DFT results

r2SCAN run on La₂AgGa₃ (space group P3m1) finished: unit cell volume (Z = 1) = 144.3 Å³
r2SCAN run on Fe6Si5 (space group C2/m) finished: unit cell volume (Z = 4) = 513.0 Å³, volume per atom = 11.66 Å³
r2SCAN run on Na₃Sc₂NpS₆ (space group C2/m) finished: unit cell volume = 515.0 Å³, number of atoms in the cell = 24, volume per atom = 21.46 Å³
SevenNet-l3i5 (machine-learned potential) run on Sc2InPAs2 (space group P-6m2) finished: unit cell volume = 158.4 Å³, number of formula units Z = 1
r2SCAN run on MnIrPtAu (space group Pmmm) (remark: not the ground state) finished: unit cell volume (4 atoms) = 60.70 Å³
r2SCAN run on PuNi₅ (space group P6/mmm) finished: unit cell volume = 79.92 Å³, number of formula units Z = 1, volume per atom = 13.32 Å³
PBE run on TlFe₃Te₃ (space group P6₃/m) finished: unit cell volume (Z = 2) = 330.3 Å³
r2SCAN run on rock-salt indium monotelluride finished: unit cell volume = 241.8 Å³, number of atoms in the cell = 8, volume per atom = 30.23 Å³
vdW-DF2 run on La₃Au₃SbP₂H₃ (space group R3) finished: unit cell volume (hexagonal axes, Z = 3) = 762.2 Å³, volume per atom = 21.17 Å³
r2SCAN+rVV10 run on Hg₆Tl (space group P4/mmm) finished: unit cell volume (Z = 1) = 188.9 Å³
r2SCAN run on zirconium nitride fluoride (ZrNF) (space group P2₁/c) finished: unit cell volume (Z = 4) = 152.0 Å³, volume per atom = 12.67 Å³
r2SCAN run on TiZr₃Pd₂ (space group P4mm) finished: unit cell volume = 114.1 Å³, number of formula units Z = 1
PBE run on Fe₃CoPt₄Mn₄ (space group Pmm2) finished: unit cell volume = 167.6 Å³, number of atoms in the cell = 12
HISS run on VCrPt₆ (space group P6̄m2) (remark: doubtful: the cells may be in different spin or electronic states, so their differences needn't come from the stated change) finished: unit cell volume = 120.7 Å³, number of atoms in the cell = 8
r2SCAN run on CoNi₃Si₄ (space group Pm) finished: unit cell volume (Z = 1) = 94.32 Å³
HSE06+D3 run on YIrSe₂S (space group Pnma) finished: unit cell volume = 378.6 Å³, number of formula units Z = 4